Q: What does DFT (r2SCAN) give for La2Zn3Ga5 [Ibam]?
A: The energy above hull (E_hull) is 0.0 meV/atom, the E_coh per atom is 3.24 eV/atom, the density of states at the Fermi energy is 0.24 per eV per atom, the bare electronic specific heat coefficient γ is 5.7 mJ/(mol K²) and the ρ_calc is 6.96 g/cm³.

Task: estimate the r²SCAN+rVV10 result for Sb₃₆Se₃₀Te₃₄ glass (remark: a learned potential made the glass).
Answer: S_vib(300 K) 5.81 k_B per atom and ZPVE 18.8 meV/atom